Calculated properties

- Pd3Al7 (space group Im-3m): r2SCAN E_above_hull 51 meV/atom, cohesive energy 4.30 eV per atom, N(EF) 0.25 per eV per atom, band-structure Sommerfeld coefficient γ_band 5.8 mJ/(mol K²), density 5.09 g cm⁻³
- La4Ga2Si5 (space group P2/m): r2SCAN E_above_hull 87 meV/atom, cohesive energy 4.77 eV per atom, N(EF) 0.34 per eV per atom, band-structure Sommerfeld coefficient γ_band 8.8 mJ/(mol K²), density 5.37 g cm⁻³
- CeCr2Al20 (space group Fd-3m): r2SCAN E_above_hull 0.0 meV/atom, cohesive energy 3.76 eV per atom, N(EF) 0.46 per eV per atom, band-structure Sommerfeld coefficient γ_band 25.1 mJ/(mol K²), density 3.50 g cm⁻³
- ThAl12 (space group I4/mmm): r2SCAN, harmonic r2SCAN ratio of the top to the bottom of the first phonon gap (1 if gapless) 1.18, zero-point energy EZP from r2SCAN phonons 40.6 meV/atom, lattice vibrational entropy (r2SCAN, T = 298 K) 361 J/(mol K)
- AlV3O6F2 (space group Pmma): harmonic phonons (r2SCAN+U, with PBEsol+U's Born charges) first phononic bandgap edge ratio f_upper/f_lower from r2SCAN+U (1 when there is no gap) 1, zero-point energy (r2SCAN+U) 75.5 meV/atom, r2SCAN+U vibrational entropy S_vib at 298 K 179 J/(mol K), r2SCAN+U harmonic constant-volume heat capacity at 298 K 216 J/(mol K)
- Sc3RhGaAl2SnGe (space group Ima2): PBEsol+DMFT Sommerfeld coefficient 7.254 mJ/(mol K²)
- Mg2SiGeO6 (space group R3): PBEsol ⟨ε∞⟩ 3.398, directionally averaged linear coefficient of thermal expansion (CTE) at 300 K 7.033 ×10⁻⁶ K⁻¹, linear thermal expansion coefficient perpendicular to the c axis at 300 K 6.150 ×10⁻⁶ K⁻¹, c-axis coefficient of thermal expansion (CTE) at 300 K 8.799 ×10⁻⁶ K⁻¹, mode-averaged Grüneisen parameter at T = 300 K 1.299, heat capacity at 300 K under constant pressure 171.0 J/(mol K)
- HfNi4 (space group P4/mmm): r2SCAN E_above_hull 45 meV/atom, cohesive energy 5.35 eV per atom, N(EF) 0.46 per eV per atom, band-structure Sommerfeld coefficient γ_band 5.35 mJ/(mol K²), density 11.25 g cm⁻³, DFT+SOC formation energy -0.362 eV per atom
- La3MnGa3Ge2 (space group P-62m): r2SCAN E_above_hull 118 meV/atom, cohesive energy 4.17 eV per atom, N(EF) 0.35 per eV per atom, band-structure Sommerfeld coefficient γ_band 7.38 mJ/(mol K²), density 6.71 g cm⁻³
- MnZrSe4 (space group P2/m): r2SCAN+rVV10 E_above_hull 79 meV/atom, cohesive energy 4.44 eV per atom, N(EF) 0.05 per eV per atom, band-structure Sommerfeld coefficient γ_band 0.78 mJ/(mol K²), density 5.47 g cm⁻³
- Pb3(PO4)2 (space group C2/c): r2SCAN, harmonic r2SCAN ratio of the top to the bottom of the first phonon gap (1 if gapless) 1.28, zero-point energy EZP from r2SCAN phonons 73.4 meV/atom, lattice vibrational entropy (r2SCAN, T = 298 K) 334 J/(mol K); vs observed: standard entropy 353.1 J/(mol K) (single crystal, 298 K)
- Ta4MnSi3 (space group I4/mcm): r2SCAN E_above_hull 48 meV/atom, cohesive energy 6.71 eV per atom, N(EF) 0.31 per eV per atom, band-structure Sommerfeld coefficient γ_band 5.84 mJ/(mol K²), density 11.88 g cm⁻³, DFT+SOC formation energy -0.584 eV per atom